Calculated properties

MACE-MPA-0 (machine-learned potential) run on ScHf3C2O2 [P3m1] finished: bulk modulus = 186 GPa
r2SCAN+U run on Y2FeSbO7 [Imma], T = 300 K finished: lattice thermal conductivity within one 100 nm grain (a) = 2.2 W/(m K), lattice thermal conductivity within one 100 nm grain (b) = 2.2 W/(m K), lattice thermal conductivity within one 100 nm grain (c) = 1.9 W/(m K)